Calculated properties

WC gives Ti3Bi (Pm-3n) a cell volume (8 atoms) of 145.5 Å³ and a volume per atom of 18.19 Å³.

SevenNet-l3i5 (machine-learned potential) gives Ag2Cs3I (C2/c, monoclinic) a unit cell volume of 1500 Å³ and a number of atoms in the cell of 24.

r2SCAN gives CdBaS2 (R-3m, rhombohedral) a volume of the conventional unit cell (hexagonal axes) of 311.2 Å³ and a number of formula units Z of 3.

r2SCAN+rVV10 gives Th2O3Te (P4/nmm, tetragonal) a cell volume (12 atoms) of 226.9 Å³.

r2SCAN predicts that SrLiTeF (P4/nmm, tetragonal) has a volume of the unit cell of 177.0 Å³ and a number of atoms in the cell of 8.

r2SCAN predicts that Ag2Mg4Ca (P4_2/mnm, tetragonal) has a unit-cell volume of 318.1 Å³, a number of atoms in the cell of 14 and a volume per atom of 22.72 Å³.

r2SCAN gives Sr2MoAgO6 (C2/m) a unit cell volume of 274.3 Å³, a number of atoms in the cell of 20 and a volume per atom of 13.72 Å³.

PET-MAD-S 1.6 (machine-learned potential) gives SnSrBa2Se3S (Pm, monoclinic) a unit cell volume of 256.4 Å³, a number of formula units Z of 1 and a volume per atom of 32.05 Å³.

r2SCAN predicts that WCr3Sb8 (P422, tetragonal) has a unit cell volume of 262.2 Å³ and a number of formula units Z of 1.

r2SCAN predicts that Sb2Ga3As5 (Imm2, orthorhombic) has a unit cell volume (Z = 2) of 554.0 Å³ and a volume per atom of 27.70 Å³.

MEAM (force field) gives L12 Co3Ti a cell volume V (Z = 1) of 46.85 Å³.

r2SCAN predicts that CoGe2 (P4_2/mnm, tetragonal) has a cell volume V (Z = 2) of 99.12 Å³.